Calculated properties

We ran HSE06 with spin–orbit coupling on electron transport in monoclinic NbBr4 (niobium tetrabromide) [C2/m, monoclinic] and found that its highest power factor over relaxation time (300 K) is 6.2 ×10¹⁰ W/(m K² s), its highest power factor over relaxation time (600 K) is 12 ×10¹⁰ W/(m K² s) and its highest power factor over relaxation time (900 K) is 13 ×10¹⁰ W/(m K² s). We ran r²SCAN on a (101)-oriented tetragonal Au2Sc surface [I4/mmm, tetragonal] (top layer Sc, then Au and, on the other side, top layer Au, then Au) and found that its mean surface energy is 1.68 J/m² and its mean tensile surface stress averaged over directions is 1.2 N/m.